First-principles data

We ran r2SCAN on IrGa$_2$ (No. 225) and found that its cell volume (12 atoms) is 203.0 Å³ and its volume per atom is 16.92 Å³.
We ran r2SCAN on MgIr2C6 (Cmmm) and found that its unit cell volume is 459.3 Å³ and its number of formula units Z is 4.
We ran HSE06 on Na21CaZr12O35(NO2) (Cm) and found that its unit-cell volume (144 atoms) is 1840 Å³.
We ran r2SCAN on Ho3Pd4Ge4 (Immm) and found that its volume of the unit cell is 404.4 Å³, its number of atoms in the cell is 22 and its volume per atom is 18.38 Å³.
We ran PET-OMAD-S (machine-learned potential) on ordered Na$_{1.5}$Li$_{0.5}$CrO$_4$ (No. 38) and found that its cell volume V is 370.9 Å³ and its number of atoms in the cell is 28.
When SiSe (No. 141) is calculated with HSE06, the cell volume is 1021 Å³ and the number of formula units Z is 16.
We ran PBEsol on L12 HfPt3 (Pm-3m) and found that its unit cell volume is 63.05 Å³ and its number of atoms in the cell is 4.
When Nb$_8$Ag (No. 139) is calculated with PET-OMat-S (machine-learned potential), the unit cell volume (18 atoms) is 329.3 Å³.
When FePtCo$_6$ (No. 123) is calculated with EAM (force field), the cell volume V (8 atoms) is 92.01 Å³.
We ran r2SCAN+rVV10 on Rb$_3$In$_2$Bi$_3$ (No. 63) and found that its unit cell volume (Z = 4) is 1223 Å³.
We ran r2SCAN+rVV10 on HI (No. 114) and found that its conventional cell volume is 448.3 Å³ and its number of atoms in the cell is 16.
When Al2SiCN2 (Cmc21) is calculated with r2SCAN, the unit cell volume (24 atoms) is 249.8 Å³ and the volume per atom is 10.41 Å³.
When Ca$_3$Pt$_8$Ge (No. 160) is calculated with r2SCAN, the unit cell volume (hexagonal axes) is 672.1 Å³ and the number of atoms in the cell is 36.
When LaRuSn$_3$ (No. 107) is calculated with PET-OMAD-S (machine-learned potential), the volume of the unit cell is 244.9 Å³ and the number of atoms in the cell is 10.
When Tl$_2$SiSTe$_2$ (No. 107) is calculated with PET-OMat-S (machine-learned potential), the cell volume V is 392.9 Å³, the number of atoms in the cell is 12 and the volume per atom is 32.74 Å³.
We ran HSE06 on Li2MgZnP2 (R3m) and found that its unit-cell volume (hexagonal axes) is 302.0 Å³ and its number of atoms in the cell is 18.